DFT results

According to r²SCAN+U, garnet-type Na3Fe3Te2O12 has a volume of the conventional unit cell (160 atoms) of 1974 Å³.

According to r²SCAN+rVV10, Zn2PAt (I-42d) has a unit cell volume (Z = 4) of 420.5 Å³.

According to r²SCANh, V3AsN (Cmcm) has a unit cell volume (20 atoms) of 246.0 Å³.

According to HSE06, Y3O4Br (Cmcm) has a volume of the conventional unit cell (Z = 4) of 550.7 Å³.